- W3SnS8 [Imm2]: GFN1-xTB (tight binding) unit cell volume 424.2 Å³, number of formula units Z 2
- Y4RuGe8 [Pmm2, orthorhombic]: r²SCAN unit cell volume 270.3 Å³, number of atoms in the cell 13
- Cu2FeAlO5 [P2/c]: r2SCAN+U unit cell volume 742.3 Å³, number of atoms in the cell 72
- Y3TeS2 [P-3m1, trigonal]: HSE06 unit cell volume 140.2 Å³, number of formula units Z 1